DFT results

| Formula | Symmetry | Theory | Result |
|---|---|---|---|
| AsBrF₂ | #29 | r2SCAN+D4 | volume of the unit cell (16 atoms) 369.3 Å³; volume per atom 23.08 Å³ |
| Sc2NiZn | Amm2 | DFT-PBEsol | volume of the unit cell 137.6 Å³; number of formula units Z 2; volume per atom 17.19 Å³ |
| Cs₂SiS₃ | #12 | HSEsol | volume of the unit cell 780.5 Å³; number of atoms in the cell 24; volume per atom 32.52 Å³ |
| NaMg₂Ta₃O₁₀ | #123 | DFT-r2SCAN | volume of the unit cell 221.6 Å³; number of atoms in the cell 16 |
| zinc-blende mercury telluride | - | PBE+D3 | volume of the unit cell (8 atoms) 285.9 Å³; volume per atom 35.73 Å³ |
| SrGeNb₂O₈ | #12 | CHGNet 0.3.0 (machine-learned potential) | volume of the unit cell 378.4 Å³; number of atoms in the cell 24; volume per atom 15.77 Å³ |
| V3W3Mo | P-1 | DFT-r2SCAN | volume of the unit cell 205.9 Å³; number of formula units Z 2 |
| Y₆CrO₁₂ | #148 | DFT-r2SCAN | volume of the unit cell (hexagonal axes) 749.0 Å³; number of atoms in the cell 57 |